{"compound": "Ge₃Si₃Sn₂", "space_group": "Pm, No. 6", "method": "PET-OMAD-S (machine-learned potential)", "volume of the unit cell [Å³]": 193.4, "number of formula units Z": 1}
{"compound": "BaO₆SrZr₂", "space_group": "Fm3̄m, No. 225", "method": "PBEsol", "volume of the unit cell [Å³]": 575.3, "number of formula units Z": 4}
{"compound": "NaMnCl3", "space_group": "R-3", "method": "r²SCAN+rVV10", "unit cell volume (hexagonal axes) [Å³]": 680.7, "number of formula units Z": 6}
{"compound": "La2Pd3ZnP4", "space_group": "P-4m2", "method": "r2SCAN", "conventional cell volume (Z = 1) [Å³]": 181.7, "volume per atom [Å³]": 18.17}
{"compound": "BiTa₆W", "space_group": "Pm3̄, No. 200", "method": "r2SCAN", "unit cell volume (8 atoms) [Å³]": 147.7}
{"compound": "As₂NiTa", "space_group": "Pnma, No. 62", "method": "r2SCAN", "unit cell volume [Å³]": 258.4, "number of formula units Z": 4}
{"compound": "alpha-quartz silicon dioxide", "method": "BKS (force field)", "unit cell volume [Å³]": 114.3, "number of formula units Z": 3}
{"compound": "Ag₂AuSe₂", "space_group": "C2/m, No. 12", "method": "PBEsol", "unit-cell volume (Z = 4) [Å³]": 441.6, "volume per atom [Å³]": 22.08}
{"compound": "ordered Cd₀.₈Hg₀.₂Se", "space_group": "I4̄m2, No. 119", "method": "Stillinger-Weber (force field)", "unit cell volume (20 atoms) [Å³]": 555.5, "volume per atom [Å³]": 27.77}
{"compound": "MgSe₂Zn", "space_group": "R3̄m, No. 166", "method": "SevenNet-l3i5 (machine-learned potential)", "unit cell volume (hexagonal axes) [Å³]": 242.5, "number of formula units Z": 3, "volume per atom [Å³]": 20.21}
{"compound": "Ta2CrFe3", "space_group": "R-3m", "method": "PBEsol", "unit cell volume (hexagonal axes, 18 atoms) [Å³]": 228.1}
{"compound": "CuSnO2", "space_group": "P4mm", "method": "LDA", "unit-cell volume [Å³]": 58.21, "number of formula units Z": 1}
{"compound": "cubic GeTe", "space_group": "Fm-3m", "method": "PBE", "unit-cell volume [Å³]": 217.3, "number of formula units Z": 4, "volume per atom [Å³]": 27.17}
{"compound": "CaGaScZn", "space_group": "F4̄3m, No. 216", "method": "LDA", "unit cell volume (16 atoms) [Å³]": 313.4}
{"compound": "PrPt", "space_group": "Pnma, No. 62", "method": "HSEsol", "volume of the unit cell [Å³]": 191.3, "number of atoms in the cell": 8}
{"compound": "Zn4SnGeSi2N8", "space_group": "P1", "method": "PBE", "unit-cell volume [Å³]": 186.2, "number of formula units Z": 1}
{"compound": "CaBi2SnO6", "space_group": "R3", "method": "r2SCAN", "conventional cell volume (hexagonal axes, Z = 3) [Å³]": 444.7}
{"compound": "O₄Sn₃Zn", "space_group": "P4mm, No. 99", "method": "rev-vdW-DF2", "volume of the unit cell [Å³]": 141.4, "number of formula units Z": 1}
{"compound": "AlCdRh₂", "space_group": "Fm3̄m, No. 225", "method": "HISS", "unit cell volume [Å³]": 232.9, "number of formula units Z": 4, "volume per atom [Å³]": 14.56}
{"compound": "Cs₂HgSe₂", "space_group": "I4/mmm, No. 139", "method": "HSE06", "cell volume V (Z = 2) [Å³]": 489.2}
{"compound": "K3NaNp2S6", "space_group": "C2/m", "method": "r²SCAN+rVV10", "cell volume [Å³]": 625.7, "number of formula units Z": 2}
{"compound": "Hg4ZnSeTe4", "space_group": "R3m", "method": "Stillinger-Weber (force field)", "volume of the unit cell (hexagonal axes) [Å³]": 941.9, "number of formula units Z": 3}
{"compound": "Ga₂In₇", "space_group": "P3̄1m, No. 162", "method": "r2SCAN", "conventional cell volume [Å³]": 232.9, "number of formula units Z": 1}
{"compound": "CuMoNiTi₃", "space_group": "I4/mmm, No. 139", "method": "HSE06", "volume of the conventional unit cell (Z = 4) [Å³]": 349.0}